CaLaAuCu (space group F-43m) by SCAN+rVV10 => conventional cell volume (16 atoms) 376.8 Å³
Fe2PdNi5 (space group Pbam, #55) by EAM (force field) => cell volume V 186.8 Å³, number of formula units Z 2, volume per atom 11.67 Å³